First-principles data

Task: estimate the r2SCAN+rVV10 result for C₁₃H₁₀BrN₃O (No. 2).
Answer: average electron effective mass 19.00 m₀